At the PBEsol level, ordered LaP₀.₈As₀.₂ (space group Immm) shows a unit-cell volume of 541.3 Å³ and a number of atoms in the cell of 20.
According to r2SCAN+D3, aurous iodide (space group P4₂/ncm) has a unit-cell volume of 258.6 Å³, a number of atoms in the cell of 8 and a volume per atom of 32.33 Å³.